Calculated properties

## Nb12Ga3EuO35F [P1]
DFT-r2SCAN results
cell volume V: 628.7 Å³
number of formula units Z: 1
volume per atom: 12.09 Å³

## Pb3SeO4I2 [Amm2]
CAM-B3LYP results
cell volume V: 456.8 Å³
number of formula units Z: 2

## Al3Ta4 [P6/mmm]
DFT-r2SCAN results
cell volume V (Z = 1): 115.9 Å³
volume per atom: 16.55 Å³

## Fe2Hf3Si3 [Cmcm]
DFT-r2SCAN results
cell volume V (Z = 4): 492.8 Å³
volume per atom: 15.40 Å³

## Ta3ZrGe2 [Fmm2]
DFT-PBEsol results
cell volume V (24 atoms): 411.8 Å³

## CaCu2SiSe2Te2 [C2]
DFT-r2SCAN results
cell volume V (16 atoms): 406.9 Å³

## LaRu4Sb12 [Im-3]
revPBE+D3 results
cell volume V (34 atoms): 784.4 Å³
volume per atom: 23.07 Å³

## MnFeCo3Ni3 [R-3m]
DFT-PBEsol results
cell volume V (hexagonal axes, Z = 3): 256.1 Å³

## LiTiB [Cmcm]
BEEF-vdW results
remark: doubtful: it relaxed to a cell whose proportions differ from the given one's by over 8%
cell volume V (Z = 4): 149.8 Å³

## K3La(O2)3 [P213]
HSEsol results
cell volume V (40 atoms): 615.6 Å³
volume per atom: 15.39 Å³

## Ba4PTe2Br [I4/mmm]
DFT-PBEsol results
cell volume V: 626.7 Å³
number of formula units Z: 2

## hexagonal perovskite rubidium nickel trichloride
r2SCAN+U results
cell volume V: 251.3 Å³
number of atoms in the cell: 10
volume per atom: 25.13 Å³

## AlAgNaF6 [C2]
DFT-PBEsol results
cell volume V (18 atoms): 242.4 Å³

## chalcopyrite zinc silicon nitride
HISS results
cell volume V (16 atoms): 161.3 Å³

## Cu4CdHgI8 [Amm2]
PET-OMat-S (machine-learned potential) results
cell volume V: 962.0 Å³
number of formula units Z: 2
volume per atom: 34.36 Å³

## Al3AsSb2 [P3m1]
DFT-r2SCAN results
cell volume V (Z = 1): 163.6 Å³